{"formula": "BaCaMn4Bi4", "sg": "Pm", "xc": "DFT (PBEsol)", "remark": "not the ground state", "net magnetic moment [μB/formula unit]": 13.69}
{"formula": "Mg3FeO4", "sg": "R-3m", "xc": "r2SCAN+U", "remark": "the magnetic order is undecided", "net magnetic moment [μB/formula unit]": 4.0}
{"formula": "tetragonal La₅Si₃O", "sg": "No. 140", "xc": "r2SCAN meta-GGA", "net magnetic moment [μB/formula unit]": 1.03}
{"formula": "rhombohedral Sr₈RuPtO₁₂", "sg": "No. 148", "xc": "HSE06 hybrid DFT", "remark": "another spin order may be lower", "net magnetic moment [μB/formula unit]": 2.00}